Calculated properties

With r²SCAN+D4, we obtain for scandium oxyhydroxide (No. 36) a net magnetisation of 0.00 μB per formula unit. With r²SCAN+rVV10, we obtain for BeSiSb$_2$ (No. 122) a magnetic moment of 0.00 μB/formula unit. With DFT-r2SCAN, we obtain for Bi$_3$RuAl$_2$O$_9$ (No. 164) (remark: another spin order may be lower) a magnetic moment of 1.03 μB per formula unit. Calculations on Ti4FeGeSb2 (I4/mcm) with DFT-r2SCAN yield a net magnetic moment of 0.00 μB per formula unit. With DFT-r2SCAN, we obtain for LiSc2Ga (Fm-3m) a total magnetic moment per formula unit of 0.37 μB. With DFT-r2SCAN, we obtain for NaLiRa$_2$F$_6$ (No. 123) a magnetic moment of 0.00 μB/formula unit. With r²SCAN+U+rVV10, we obtain for CsCu$_2$MoBr$_8$ (No. 12) a magnetic moment per formula unit of 1.00 μB. Calculations on CsReCl$_4$ (No. 123) with rev-vdW-DF2 yield a net magnetic moment of 0.00 μB/formula unit. Calculations on Cs2NaAlAs2 (Ibam) with r²SCAN+rVV10 yield a net magnetic moment of 0.00 μB/formula unit. Calculations on BaPd4Si4 (I4/m) with DFT-r2SCAN yield a net magnetisation of 0.00 μB per formula unit. With r²SCAN+rVV10, we obtain for ScIrSbTe$_5$ (No. 160) a magnetic moment of 0.00 μB/formula unit. Calculations on NaMoGa$_2$F$_6$ (No. 225) with r²SCAN+rVV10 (remark: another spin order may be lower) yield a total spin moment of 3.0 μB per formula unit. Calculations on Ti$_4$Al$_3$ (No. 191) with DFT-r2SCAN yield a net magnetic moment of 0.00 μB per formula unit. With DFT-r2SCAN, we obtain for Pd$_2$CrSe$_2$ (No. 72) a net magnetic moment per f.u. of 0.00 Bohr magnetons. With DFT-r2SCAN, we obtain for Si4BAsO12 (P1) a magnetic moment of 0.00 μB/formula unit. Calculations on vanadium(II) phosphate (No. 53) with r²SCAN+U (remark: the magnetic order is undecided) yield a total spin moment of 0.00 μB per formula unit.